Q: What does PBEsol+DMFT give for Ti2FePtN in Cmmm, No. 65?
A: The electronic heat capacity coefficient γ is 22.185 mJ/(mol K²).

Task: estimate the DFT (r2SCAN) result for NaYNiH6 in F-43m.
Answer: energy above hull 51 meV/atom, cohesive energy 3.05 eV/atom, states at Fermi level 0.05 per eV per atom, unenhanced Sommerfeld coefficient 0.99 mJ/(mol K²) and density 3.70 g/cm³

Q: What does DFT (r2SCAN) give for La4RhPt in C2/c, No. 15?
A: The energy above hull is 52 meV/atom, the cohesive energy is 5.19 eV/atom, the states at Fermi level is 1.01 per eV per atom, the unenhanced Sommerfeld coefficient is 14.28 mJ/(mol K²), the density is 7.45 g/cm³ and the formation energy with spin-orbit coupling is -0.707 eV/atom.

Q: What does DFT (r2SCAN) give for Sc2IrGa5 in I4/mmm, No. 139?
A: The energy above hull is 129 meV/atom, the cohesive energy is 4.24 eV/atom, the states at Fermi level is 0.42 per eV per atom, the unenhanced Sommerfeld coefficient is 8.00 mJ/(mol K²), the density is 8.08 g/cm³ and the formation energy with spin-orbit coupling is -0.566 eV/atom.

Q: What does DFT (r2SCAN) give for V4Al23 in P63/mmc, No. 194?
A: The energy above hull is 21 meV/atom, the cohesive energy is 3.93 eV/atom, the states at Fermi level is 0.40 per eV per atom, the unenhanced Sommerfeld coefficient is 25.4 mJ/(mol K²) and the density is 3.22 g/cm³.
As measured, it has a density of 3.134 g/cm³ (X-ray).

Task: estimate the PET-MAD, harmonic, at constant volume, on a structure that the potential relaxed and DFT didn't result for HfZnP in P3m1, No. 156.
Answer: harmonic heat capacity at 298 K by a learned potential 68.4 J/(mol K)

Task: estimate the DFT (r2SCAN) result for Sr2MnPaS6 in P21/c, No. 14.
Answer: energy above hull 13 meV/atom, cohesive energy 4.92 eV/atom, states at Fermi level 0.07 per eV per atom, unenhanced Sommerfeld coefficient 1.5 mJ/(mol K²), density 4.58 g/cm³ and formation energy with spin-orbit coupling -1.839 eV/atom

Task: estimate the DFT (r2SCAN) result for LaSc5 in R32.
Answer: energy above hull 75 meV/atom, cohesive energy 3.94 eV/atom, states at Fermi level 1.42 per eV per atom, unenhanced Sommerfeld coefficient 20.04 mJ/(mol K²) and density 3.78 g/cm³